compound & symmetry & theory & result \\
\hline
Mg3AgAu12 & P4/mmm & r²SCAN & distance to the convex hull 12 meV/atom; cohesive energy 3.38 eV per atom; D(E_F) 0.28 per eV per atom; γ_bare 10.6 mJ/(mol K²); mass density 15.24 g/cc; DFT+SOC formation energy -0.318 eV per atom \\
AgCa5Pd6 & Immm, No. 71 & r²SCAN & distance to the convex hull 87 meV/atom; cohesive energy 3.73 eV per atom; D(E_F) 0.39 per eV per atom; γ_bare 11.0 mJ/(mol K²); mass density 6.47 g/cc \\
Pd2Pt9In & P4/mmm & r²SCAN & distance to the convex hull 8 meV/atom; cohesive energy 5.31 eV per atom; D(E_F) 1.36 per eV per atom; γ_bare 38.5 mJ/(mol K²); mass density 18.61 g/cc; DFT+SOC formation energy -0.153 eV per atom \\
Pt2RhSi & Fmmm, No. 69 & r²SCAN & distance to the convex hull 101 meV/atom; cohesive energy 5.92 eV per atom; D(E_F) 0.76 per eV per atom; γ_bare 7.20 mJ/(mol K²); mass density 15.24 g/cc; DFT+SOC formation energy -0.529 eV per atom \\